We ran r²SCAN on CaCuSn2 (space group Cmcm) and found that its occupation n_3d per Cu atom is 9.7, its occupied Cu 3d band center relative to the Fermi level is -3.69 eV, its occupation n_5s per Sn atom is 1.6, its occupied Sn 5s band center relative to the Fermi level is -7.49 eV, its occupation n_5p per Sn atom is 3.1 and its occupied Sn 5p band center relative to the Fermi level is -3.13 eV. We ran HSE on Sn₆CuPt (space group R3̄) and found that its mean atomic volume is 23.9 Å³/atom.